First-principles data

Zr16FeSi7 [I422], dilute Fe solute by r²SCAN → solution energy E_sol of the solute 0.58 eV, dopant ΔH_sol at saturation 0.88 eV, volume change per dopant atom 0.5 Å^3, vacancy–solute binding energy E_b -0.13 eV
barium cerium oxide (Ba2Ce3O8) [C2/m] by r²SCAN → avg. Bader charge (Ba) 1.61 e, avg. Bader charge (Ce) 2.31 e, avg. Bader charge (O) -1.27 e